* BaIrO3 (space group C2/c): r2SCAN calculated band gap 0.00 eV [measured: BaIrO3 (9R, C2/m): optical gap 0.15 eV (single crystal, approximate, gap opening below the 180 K magnetic transition)]
* TaMo3Ni2 (space group Fmm2): HISS (remark: without LO-TO splitting) top optical phonon 343 cm⁻¹